Compound  Space group  Theory  Result
RbTlCdBr$_4$  P2$_1$/m  r2SCAN+rVV10  V$_{zz}$(Rb) -1.64 ×10²¹ V/m²; η$_Q$(Rb) 0.15; modulus of the rubidium nuclear quadrupole coupling e²Qq/h 5.28 MHz; frequency of the uppermost Rb NQR line 2.65 MHz; V$_{zz}$(Tl) -5.80 ×10²¹ V/m²; η$_Q$(Tl) 0.96
LuSeAt  Pmmn  r2SCAN+rVV10  V$_{zz}$(At) -34.0 ×10²¹ V/m²; η$_Q$(At) 0.12